First-principles data

DFT (r2SCAN) run on ZrMnRh2 intermetallic (P4/mmm), neutral manganese vacancy, 32-atom cell, from the pure elements (remark: not the ground state) finished: formation energy E_f = 2.23 eV
DFT (r2SCAN) run on LiPt3 (Pm-3m) finished: volumetric mass density = 17.23 g cm⁻³, decomposition energy (negative if stable) = 15 meV/atom, atomization energy per atom = 5.11 eV per atom, electronic density of states at the Fermi level N(EF) = 0.52 per eV per atom
hybrid DFT (HSE06) run on alpha-quartz silicon(IV) oxide (P3_221), magnesium–vacancy complex (Mg_Si–V_O) (remark: the host may rearrange around Mg_Si–v_O(+2); a lower state of Mg_Si–v_O(+2) may be missing; Mg_Si–v_O(+2) may not be converged) finished: double donor level (2+/1+) above Ev = 0.82 eV, double donor level (2+/1+) below Ec = 6.96 eV
r²SCAN shifted to the HSE06 gap run on Al1 Mg1 N1 O1 (Pca2_1) finished: refractive index extrapolated to infinite wavelength = 1.83, high-frequency relative permittivity = 3.34, real part of the complex refractive index at 589 nm = 1.86, birefringence in the long-wavelength limit = 0.031, refractive-index anisotropy at 589 nm = 0.035, constringence = 39
r²SCAN+rVV10 run on Mn2TaTe6 (C2/m) finished: V/N = 27.2 Å³/atom
rev-vdW-DF2 run on 1T-HfS2 (P-3m1) finished: theoretical band gap Eg = 0.91 eV [lab value: band gap = 1.96 eV (n-type)]
r²SCAN+rVV10 run on barium yttrium silver selenide (Ba2YAg5Se6) (C2/m) finished: bulk modulus K = 54 GPa
DFT (r2SCAN) run on lanthanum yttrium tantalum oxide (LaY2TaO7) (Cmcm) finished: Pugh's ratio B/G = 1.80, longitudinal wave velocity = 6.59 km s⁻¹, speed of sound (transverse waves) = 3.73 km s⁻¹, mean sound velocity vm = 4.14 km s⁻¹, Debye temp. = 515 K, theoretical minimum κL = 1.4 W/(m K)
DFT (r2SCAN) run on Y2AgAu4Al3 intermetallic (P-4m2) finished: ρλ figure of merit along the worst transport axis = 24.2 ×10⁻¹⁶ Ω m²
DFT (r2SCAN) run on MgZr4Rh intermetallic (P4/mmm) finished: superconducting gap Δ = 0.080 meV, London magnetic penetration depth = 68 nm, coherence length = 700 nm, electronic heat capacity coefficient renormalised by electron-phonon coupling = 14 mJ/(K² mol of formula units), DOS at EF summed over both spin channels = 0.67 per eV per atom, unscreened plasma energy ħω_pl = 3.5 eV
HSE06@PBE run on As4 Ga5 P1(100) surface (Imm2), 4.0 Å film finished: theoretical band gap Eg = 2.34 eV [lab value: GaP0.2As0.8 (alloy, F-43m): band gap = 1.67 eV (polycrystal, 1e+17 carriers per cm³, 300 K, direct, electroreflectance)]
r²SCAN+rVV10 run on C16H26B2N2O8 (P1) finished: elastic constant C24 = 1.2 GPa, elastic constant C25 = -0.6 GPa, elastic constant C26 = -1.5 GPa, elastic constant C34 = -8.7 GPa, elastic constant C35 = -10.7 GPa, elastic constant C36 = 3.6 GPa